Simulation summary

DFT-r2SCAN gives Y3HfRu4 [#166] an imaginary part of the interband dielectric function at 3 eV of 9.6 and an imaginary part of the interband dielectric function at 5 eV of 11.